| Crystal | Space group | Functional | Result |
|---|---|---|---|
| S2 Se1 Te1 Zn4 | P3m1, #156 | PBEsol | theoretical bandgap energy 0.3 eV |
| Fe1 Ni2 O6 Os1 | R3, #146 | r²SCAN+U | largest local moment 3.84 μ_B; saturation magnetization 0.23 T; energy of the lowest non-ferromagnetic order relative to the ferromagnetic state -23 meV per magnetic atom |
| Li2MnF5 | C2/c | r²SCAN+rVV10 | D_calc 3.31 g/cc; E_compound − E_competing phases 2 meV per atom; cohesive energy (E_coh) 4.45 eV atom⁻¹ |
| Ba1 Sr4 | R-3m, #166 | PBEsol | lattice constant a 4.221 Å; lattice parameter c 51.73 Å |